PBEsol gives VMn₂Al₅ [I4/mmm] a total spin moment of 4.06 μB/formula unit. r2SCAN+U gives CsTiF₄ [P4/nmm] a magnetic moment of 0.00 μB per formula unit. r2SCAN predicts that BaAu₂H₈ [I4/mmm] has a net magnetic moment of 0.00 μB per formula unit. r2SCAN gives LiBa₃Ta₂O₅(BO₃)₂F [Amm2] a net moment per formula unit of 0.00 μB. r2SCAN predicts that SrZn₂N₂ [Pnma] has a total magnetic moment per formula unit of 0.00 μB. r2SCAN gives CuAlTe2 [P-4m2] a magnetic moment of 0.00 μB per formula unit. r2SCAN+rVV10 predicts that In₂S [R-3m] has a total spin moment of 0.00 μB per formula unit. r2SCAN predicts that Y12Co5Sb [Immm] has a magnetic moment per formula unit of 0.00 μB. r2SCAN gives NiPdSi [Pnma] a net magnetisation per formula unit of 0.00 μ_B. r2SCAN predicts that D019 Fe3Ge [P63/mmc] has a net moment per formula unit of 7.65 μB. r2SCAN predicts that TmPdSn [P-62m] (remark: 4f moments left out) has a net magnetic moment of 0.00 μB per formula unit. TM predicts that FeNi₃B₄ [Pmm2] (remark: another spin order may be lower) has a magnetic moment of 1.42 μB per formula unit. PBEsol gives Pd₄Cu₃Zn [Im-3m] a magnetic moment per formula unit of 0.00 μB. r2SCAN predicts that Hf₂Zr [P6/mmm] has a magnetic moment per formula unit of 0.00 μB. r2SCAN predicts that CaSiO3 [Imma] has a net magnetisation per formula unit of 0.00 μ_B. optB86b-vdW predicts that InAsTe3 [R3m] has a total magnetic moment of 0.00 μB/formula unit. r2SCAN+rVV10 gives BiIn₃Te₂ [I4/mmm] a magnetic moment per formula unit of 0.00 μB. rev-vdW-DF2 gives Na2PdS2 [Cmc21] a total spin moment of 0.00 μB/formula unit. r2SCAN+rVV10 gives Pb₆I₃Br₁₁ [C2/m] a magnetic moment of 0.00 μB/formula unit. r2SCAN predicts that perovskite CeLuO₃ (remark: the magnetic order is undecided) has a magnetic moment per formula unit of 1.0 μB. HSEsol gives NaCaBrCl4 [Pnma] a total magnetic moment of 0.00 μB/formula unit. BLYP predicts that Co₅CuAg₆ [Cmmm] (remark: another spin order may be lower) has a magnetic moment of 8.47 μB per formula unit. r2SCAN+U gives Na₂MnO₃ [C2/m] a total spin moment of 0.00 μB/formula unit. rSCAN predicts that CaLaCoGa [F-43m] (remark: not the ground state) has a magnetic moment per formula unit of 1.27 μB. BEEF-vdW predicts that FeB-type MnB has a magnetic moment per formula unit of 1.9 μB. r2SCAN predicts that EuCuF4 [I4/mcm] has a net magnetic moment of 6.0 μB/formula unit. PBE gives LiGeF₃ [P6₃mc] a magnetic moment of 0.00 μB/formula unit. r2SCAN predicts that Rb₃CuCl₅ [C2/c] (remark: the magnetic order is undecided) has a total magnetic moment per formula unit of 1.00 μB. r2SCAN+rVV10 gives CdI2-type MgI₂ a total magnetic moment of 0.00 μB/formula unit. r2SCAN+U+rVV10 gives CdCl2-type NiCl₂ a magnetic moment of 0.00 μB per formula unit. r2SCAN predicts that Ti2O2F [I4/mmm] has a magnetic moment per formula unit of 0.00 μB. r2SCAN gives ZrNbMn4 [R3m] a total magnetic moment of 4.6 μB/formula unit.